crystal	symmetry	theory	remark	result
Al7P2As3Sb2	R3m	PET-OMAD-S+D3(BJ) (machine-learned potential)	without LO-TO splitting	highest phonon wavenumber at q = 0 (without LO–TO splitting) 448 cm-1
Cs2Zn2(SO4)3	#198	HSE	-	static k value 9.1